First-principles data

Task: estimate the PBEsol result for InGa4N2As3 (space group R3m).
Answer: volume of the conventional unit cell (hexagonal axes) 563.7 Å³ and number of atoms in the cell 30

Q: What does r2SCAN give for Nb8Au3N4 (space group R3m)?
A: The volume of the conventional unit cell (hexagonal axes, 45 atoms) is 656.1 Å³.